compound, symmetry, method, result
B1 C1 Ni1 Zr1, "P4/nmm, No. 129", DFT (r2SCAN), ħΩ_p 4.7 eV; root mean square electron velocity on the Fermi surface 0.44 ×10⁶ m/s; ω_log 33 meV; Allen–Dynes root-mean-square phonon frequency ω2 45 meV; product λ⟨ω²⟩ of electron-phonon coupling strength and mean-square phonon energy 1200 meV²; phonon energy ħω where cumulative λ(ω) reaches λ/2 26 meV
Ni2 Si1 Zn3, "Fd-3m, No. 227", DFT (r2SCAN), ħΩ_p 4.9 eV; root mean square electron velocity on the Fermi surface 0.63 ×10⁶ m/s; ω_log 19 meV; Allen–Dynes root-mean-square phonon frequency ω2 23 meV; product λ⟨ω²⟩ of electron-phonon coupling strength and mean-square phonon energy 150 meV²; phonon energy ħω where cumulative λ(ω) reaches λ/2 18 meV
Au1 Ca1, "Cmcm, No. 63", PBEsol + spin-orbit coupling, "ħω_p,a 3.9 eV; plasma energy ħω_p in the b direction 4.1 eV; plasma frequency ωp along c 5.7 eV"
Ag1 Ba1 Pd1 Sr1, "Amm2, No. 38", DFT (r2SCAN), "ħω_p,a 4.0 eV; plasma energy ħω_p in the b direction 3.5 eV; plasma frequency ωp along c 3.1 eV"
Mg2Ni3Si, R-3m, DFT (r2SCAN), ħΩ_p 3.8 eV; root mean square electron velocity on the Fermi surface 0.43 ×10⁶ m/s; ω_log 23 meV; Allen–Dynes root-mean-square phonon frequency ω2 27 meV; product λ⟨ω²⟩ of electron-phonon coupling strength and mean-square phonon energy 110 meV²; phonon energy ħω where cumulative λ(ω) reaches λ/2 22 meV
Sb3 Sc4 Se1, "Cmmm, No. 65", PBEsol + spin-orbit coupling, "ħω_p,a 3.5 eV; plasma energy ħω_p in the b direction 3.6 eV; plasma frequency ωp along c 3.6 eV"
Sb1 Sc4 Te3, "I4/mmm, No. 139", PBEsol + spin-orbit coupling, ħΩ_p 4.2 eV; root mean square electron velocity on the Fermi surface 0.52 ×10⁶ m/s; ω_log 12 meV; Allen–Dynes root-mean-square phonon frequency ω2 16 meV; product λ⟨ω²⟩ of electron-phonon coupling strength and mean-square phonon energy 130 meV²; phonon energy ħω where cumulative λ(ω) reaches λ/2 13 meV
beta-brass (CuZn), "Pm-3m, No. 221", DFT (r2SCAN), ħΩ_p 9.9 eV; root mean square electron velocity on the Fermi surface 1.40 ×10⁶ m/s; DOS at EF summed over both spin channels 0.23 per eV per atom; λ 0.30; λtr 0.33; energy below which phonons contribute 50% of the transport coupling constant λtr 12 meV
Sc1 Te4, "P4/mcc, No. 124", DFT (r2SCAN), ħΩ_p 3.0 eV; root mean square electron velocity on the Fermi surface 0.53 ×10⁶ m/s; ω_log 9.7 meV; Allen–Dynes root-mean-square phonon frequency ω2 13 meV; product λ⟨ω²⟩ of electron-phonon coupling strength and mean-square phonon energy 100 meV²; phonon energy ħω where cumulative λ(ω) reaches λ/2 9.9 meV
C3 Hf2 Zr2, "C2/m, No. 12", PBEsol + spin-orbit coupling, ħΩ_p 3.6 eV; root mean square electron velocity on the Fermi surface 0.46 ×10⁶ m/s; DOS at EF summed over both spin channels 0.35 per eV per atom; λ 0.30; λtr 0.32; energy below which phonons contribute 50% of the transport coupling constant λtr 29 meV
La1 Pt1 Si2, "Cmcm, No. 63", PBEsol + spin-orbit coupling, ħΩ_p 4.2 eV; root mean square electron velocity on the Fermi surface 0.59 ×10⁶ m/s; DOS at EF summed over both spin channels 0.36 per eV per atom; λ 0.37; λtr 0.36; energy below which phonons contribute 50% of the transport coupling constant λtr 20 meV
Hf6 Rh1 Sb2, "P-62m, No. 189", PBEsol + spin-orbit coupling, ħΩ_p 3.4 eV; root mean square electron velocity on the Fermi surface 0.40 ×10⁶ m/s; DOS at EF summed over both spin channels 0.55 per eV per atom; λ 0.37; λtr 0.44; energy below which phonons contribute 50% of the transport coupling constant λtr 11 meV
Hf1 N4 Y3, "Cmmm, No. 65", PBEsol + spin-orbit coupling, "ħω_p,a 5.0 eV; plasma energy ħω_p in the b direction 4.8 eV; plasma frequency ωp along c 5.0 eV"
YNi3Ga2, P6/mmm, DFT (r2SCAN), "ħω_p,a 2.1 eV; plasma frequency ωp along c 6.3 eV"
As5 S1 Sc6, "C2/m, No. 12", DFT (r2SCAN), ħΩ_p 3.4 eV; root mean square electron velocity on the Fermi surface 0.70 ×10⁶ m/s; DOS at EF summed over both spin channels 0.18 per eV per atom; λ 0.14; λtr 0.17; energy below which phonons contribute 50% of the transport coupling constant λtr 29 meV
C2 Co1 Fe1 La1, "I-4m2, No. 119", DFT (r2SCAN), ħΩ_p 3.8 eV; root mean square electron velocity on the Fermi surface 0.42 ×10⁶ m/s; ω_log 25 meV; Allen–Dynes root-mean-square phonon frequency ω2 40 meV; product λ⟨ω²⟩ of electron-phonon coupling strength and mean-square phonon energy 450 meV²; phonon energy ħω where cumulative λ(ω) reaches λ/2 22 meV
C15 LaIr2, -, DFT (r2SCAN), ħΩ_p 2.5 eV; root mean square electron velocity on the Fermi surface 0.40 ×10⁶ m/s; ω_log 10 meV; Allen–Dynes root-mean-square phonon frequency ω2 12 meV; product λ⟨ω²⟩ of electron-phonon coupling strength and mean-square phonon energy 36 meV²; phonon energy ħω where cumulative λ(ω) reaches λ/2 9.7 meV
NiCuAuZn, Pmmm, DFT (r2SCAN), "ħω_p,a 6.2 eV; plasma energy ħω_p in the b direction 5.8 eV; plasma frequency ωp along c 4.1 eV"
Au4 Cd2 Sr1, "I4/mmm, No. 139", DFT (r2SCAN), ħΩ_p 5.4 eV; root mean square electron velocity on the Fermi surface 0.95 ×10⁶ m/s; ω_log 7.6 meV; Allen–Dynes root-mean-square phonon frequency ω2 9.3 meV; product λ⟨ω²⟩ of electron-phonon coupling strength and mean-square phonon energy 28 meV²; phonon energy ħω where cumulative λ(ω) reaches λ/2 7.0 meV
Rh1 Th1, "Cmcm, No. 63", DFT (r2SCAN), "ħω_p,a 5.6 eV; plasma energy ħω_p in the b direction 4.5 eV; plasma frequency ωp along c 6.2 eV"
Ti1 W7, "P4/mmm, No. 123", DFT (r2SCAN), ħΩ_p 6.1 eV; root mean square electron velocity on the Fermi surface 0.81 ×10⁶ m/s; ω_log 20 meV; Allen–Dynes root-mean-square phonon frequency ω2 23 meV; product λ⟨ω²⟩ of electron-phonon coupling strength and mean-square phonon energy 88 meV²; phonon energy ħω where cumulative λ(ω) reaches λ/2 20 meV
D0a TiCu3, -, DFT (r2SCAN), ħΩ_p 3.8 eV; root mean square electron velocity on the Fermi surface 0.33 ×10⁶ m/s; DOS at EF summed over both spin channels 0.64 per eV per atom; λ 0.34; λtr 0.37; energy below which phonons contribute 50% of the transport coupling constant λtr 17 meV
Au2 Ho2 In1, "P4/mbm, No. 127", DFT (r2SCAN), ħΩ_p 4.1 eV; root mean square electron velocity on the Fermi surface 0.48 ×10⁶ m/s; ω_log 7.1 meV; Allen–Dynes root-mean-square phonon frequency ω2 9.4 meV; product λ⟨ω²⟩ of electron-phonon coupling strength and mean-square phonon energy 47 meV²; phonon energy ħω where cumulative λ(ω) reaches λ/2 7.9 meV
Ga2 Hf6 Ni1, "P-62m, No. 189", PBEsol + spin-orbit coupling, ħΩ_p 3.8 eV; root mean square electron velocity on the Fermi surface 0.34 ×10⁶ m/s; DOS at EF summed over both spin channels 0.90 per eV per atom; λ 0.77; λtr 1.14; energy below which phonons contribute 50% of the transport coupling constant λtr 7.9 meV